PET-OMAD-S (machine-learned potential) gives hexagonal TaSn in P6₃/mmc, hexagonal (remark: without LO-TO splitting) a top optical phonon of 197 cm⁻¹. DFT (LDA) predicts that Mg2PI in R-3m (remark: without LO-TO splitting) has a top optical phonon of 307 cm⁻¹. DFT (r2SCAN) predicts that LiGaSi2O6 in Cc (remark: without LO-TO splitting) has a top optical phonon of 1159 cm⁻¹. DFT-PBEsol gives rorisite (CaFCl) (at 4 GPa) (remark: without LO-TO splitting) a top optical phonon of 360 cm⁻¹. MACE-MPA-0 (machine-learned potential) gives tetragonal Ta₃Ru₂W in P4/mmm, tetragonal (remark: without LO-TO splitting) a top optical phonon of 179 cm⁻¹. DFT (r2SCAN) gives rhombohedral KYS₂ in R3̄m, rhombohedral (remark: without LO-TO splitting) a top optical phonon of 274 cm⁻¹. DFT (LDA) predicts that half-Heusler MgNiSb (remark: without LO-TO splitting) has a top optical phonon of 263 cm⁻¹. DFT-PBEsol gives AlB2-type yttrium diboride in P6/mmm, hexagonal (remark: without LO-TO splitting) a top optical phonon of 622 cm⁻¹. r2SCAN+rVV10 predicts that orthorhombic Cs₂HfS₃ in Cmcm, orthorhombic (remark: without LO-TO splitting) has a top optical phonon of 397 cm⁻¹. r2SCAN+rVV10 gives alpha-magnesium antimonide (remark: without LO-TO splitting) a top optical phonon of 253 cm⁻¹. DFT-PBEsol predicts that orthorhombic lithium orthoniobate in Pmn2₁, orthorhombic (remark: without LO-TO splitting) has a top optical phonon of 814 cm⁻¹. PET-MAD-S 1.6 (machine-learned potential) predicts that hcp Re in P63/mmc (-1.2% biaxial strain in the (0001) plane) (remark: without LO-TO splitting) has a top optical phonon of 130 cm⁻¹.